Formula	Space group	System	Theory	Remark	Result
Pd6Pt2Sn	C2/m	-	DFT (r2SCAN)	-	Vzz(Sn) -1.44 ×10²¹ V/m²; tin electric field gradient (EFG) asymmetry parameter 0.75
TaCo	R-3m	-	r2SCAN+SOC	-	net magnetization 0.81 μB per atom
Rb4US5	I4/m	-	r2SCAN+rVV10	-	minimum uranium–sulfur bond distance d_min 2.54 Å; minimum rubidium–sulfur bond distance d_min 3.24 Å
Li3Y2TiS6	C2/m	-	DFT (r2SCAN)	-	Vzz(Y) 1.17 ×10²¹ V/m²; yttrium electric field gradient (EFG) asymmetry parameter 0.60; Vzz(Ti) 6.02 ×10²¹ V/m²; titanium electric field gradient (EFG) asymmetry parameter 0.26; absolute value of eQV_zz/h at the titanium nucleus 35.9 MHz; highest nuclear quadrupole resonance frequency of titanium 7.65 MHz
ScZrMnCo3	R3m	-	DFT (r2SCAN)	-	Vzz(Sc) 0.67 ×10²¹ V/m²; scandium electric field gradient (EFG) asymmetry parameter 0.00; absolute value of eQV_zz/h at the scandium nucleus 3.56 MHz; highest nuclear quadrupole resonance frequency of scandium 0.763 MHz; Vzz(Zr) 2.33 ×10²¹ V/m²; zirconium electric field gradient (EFG) asymmetry parameter 0.00
YScV2O8	I-4m2	-	DFT (r2SCAN)	-	energy above the convex hull 17 meV per atom; cohesive energy (E_coh) 6.55 eV/atom; density 4.02 g/cc
Al4GaN4As	I-4m2	+3% uniaxial strain along [001], other dimensions held	DFT (PBEsol)	doubtful	reflectivity R(λ = 589 nm) 7.076 %; real refractive index (589 nm) 1.695; optical extinction coefficient at a wavelength of 589 nm 0.182
Sr2Pd3GaAl4	P-4m2	-	DFT (r2SCAN)	metallic, and in good metals electrons carry most of the heat	K/G 4.04; longitudinal speed of sound 4.39 km s⁻¹; S-wave velocity VS 1.89 km s⁻¹; average speed of sound 2.14 km s⁻¹; ΘD 234 K; amorphous limit of the lattice thermal conductivity 0.61 W m⁻¹ K⁻¹
HoSbO4	P-1	-	hybrid DFT (HSE06)	4f levels left out	computed minimum vertical gap between the valence and conduction bands 4.43 eV; computed electronic band gap Eg with SOC included 4.35 eV
trigonal Ag2BaS2 (10-11) with a tetragonal TiSb2 (101) overlayer	-	-	r2SCAN+rVV10 with HSE06 band edges	this method failed a lab check: a barrier's change between two metals on one substrate	n-type Schottky barrier 0.41 eV; p-type Schottky barrier 1.58 eV
Ni2SbSe3	R-3m	-	r2SCAN+rVV10	-	Se 4p orbital occupancy per atom 4.4; centroid of the occupied Se 4p PDOS (EF = 0) -3.94 eV
SrS2	I4/mcm	-	DFT (r2SCAN)	-	enthalpy of formation -1.62 eV/atom
SrLaAgSSe2	Cmcm	-	PET-OMAD-S (machine-learned potential)	-	average volume per atom 25.3 Å3/atom
RuCu3	Pm-3m	-	r2SCAN+rVV10	-	enthalpy of formation 0.30 eV/atom
bcc Na (100)/cubic GaN (110) junction	-	-	r2SCAN+rVV10	-	d_min (film–substrate) 2.27 Å; interface dipole (ID) -1.64 eV
Mn3Fe2Co2	R-3m	-	DFT (PBEsol)	-	enthalpy of formation 0.03 eV/atom